Computed values

La2AgIn8 (P4/mmm) by r2SCAN => energy above hull 6 meV/atom, cohesive energy 3.17 eV/atom, states at Fermi level 0.42 per eV per atom, unenhanced Sommerfeld coefficient 10.8 mJ/(mol K²), density 7.49 g/cm³
P3Pd4Y2 (I-4m2) by r2SCAN => energy above hull 12 meV/atom, cohesive energy 4.98 eV/atom, states at Fermi level 0.20 per eV per atom, unenhanced Sommerfeld coefficient 4.32 mJ/(mol K²), density 7.30 g/cm³
Ir8Mg3Sc (P3m1) by r2SCAN => energy above hull 0.0 meV/atom, cohesive energy 5.98 eV/atom, states at Fermi level 0.57 per eV per atom, unenhanced Sommerfeld coefficient 16.1 mJ/(mol K²), density 14.09 g/cm³, formation energy with spin-orbit coupling -0.476 eV/atom
Co9GdSi2 (I41/amd) by r2SCAN => energy above hull 91 meV/atom, cohesive energy 4.87 eV/atom, states at Fermi level 0.71 per eV per atom, unenhanced Sommerfeld coefficient 20.0 mJ/(mol K²), density 8.39 g/cm³
ScMg2Au4Zn (R-3m) by r2SCAN => energy above hull 64 meV/atom, cohesive energy 3.40 eV/atom, states at Fermi level 0.41 per eV per atom, unenhanced Sommerfeld coefficient 7.76 mJ/(mol K²), density 11.21 g/cm³, formation energy with spin-orbit coupling -0.589 eV/atom
CSe4Y5 (I4/m) by r2SCAN => energy above hull 29 meV/atom, cohesive energy 5.61 eV/atom, states at Fermi level 0.43 per eV per atom, unenhanced Sommerfeld coefficient 10.2 mJ/(mol K²), density 5.67 g/cm³
Br12Cr3NaRb4 (Im-3m) by r²SCAN+U+rVV10 => energy above hull 10 meV/atom, states at Fermi level 0.08 per eV per atom, unenhanced Sommerfeld coefficient 3.6 mJ/(mol K²), density 4.16 g/cm³
B3MoV (Cmcm) by r2SCAN => energy above hull 94 meV/atom, cohesive energy 6.36 eV/atom, states at Fermi level 0.34 per eV per atom, unenhanced Sommerfeld coefficient 4.00 mJ/(mol K²), density 6.77 g/cm³